{"compound": "NaCl-type TbTe(100)/rock-salt ThP(100)", "method": "r2SCAN+rVV10", "work of separation [J/m²]": 0.78, "shortest distance across [Å]": 2.81, "contact potential [eV]": 0.37}
{"compound": "ScRu2Si", "space_group": "Cmcm", "method": "r2SCAN", "interband ε2 (3 eV)": 17, "interband ε2 (5 eV)": 10}
{"compound": "Na6UMo4O18", "space_group": "P-1", "method": "r2SCAN", "hole mass (at 15° from [1−10]) [m_e]": 18, "hole mass (at 13° from [101]) [m_e]": 28}
{"compound": "Sn3S2Se4", "space_group": "P3m1", "system": "-0.5% uniaxial strain along [0001]", "method": "rVV10", "lowest optical phonon at the zone centre (negative if imaginary) [cm⁻¹]": 21.89}